{"formula": "CeP", "sg": "Pm-3m", "xc": "r²SCAN", "mean atoms-in-molecules (AIM) charge on Ce [e]": 1.50, "mean atoms-in-molecules (AIM) charge on P [e]": -1.50}
{"formula": "NbFeO4", "sg": "Pnc2", "xc": "r2SCAN+U shifted to the HSE06 gap", "refractive index n along [100] at λ = 589 nm": 2.48, "refractive index along the b axis at 589 nm": 2.49, "refractive index for 589 nm light polarised parallel to the c-axis": 2.32}
{"formula": "chalcopyrite GaAgSe2", "case": "selenium on the gallium site, in the growth that favours it most", "xc": "r2SCAN with HSE06 band edges", "E_form at the VBM (q = +1) [eV]": 1.12, "E_form at the VBM (q = 0) [eV]": 1.62, "E_form at the VBM (q = -1) [eV]": 2.42}
{"formula": "BiYSr", "sg": "I4/mmm", "xc": "r2SCAN+rVV10", "Y 4d electron count per atom (filled states)": 2.1, "mean energy of the filled yttrium 4d states measured from the Fermi level [eV]": -1.60, "Bi 6s electron count per atom (filled states)": 1.7, "mean energy of the filled bismuth 6s states measured from the Fermi level [eV]": -11.35, "Bi 6p electron count per atom (filled states)": 4.4, "mean energy of the filled bismuth 6p states measured from the Fermi level [eV]": -2.88}